Simulation summary

Within r2SCAN meta-GGA, Ba1 Nb7 O9 [#123] is found to have a ΔHf of -2.52 eV atom⁻¹. Within r2SCAN+U, NiAuF6 [C2/c] is found to have a ΔHf of -1.51 eV atom⁻¹.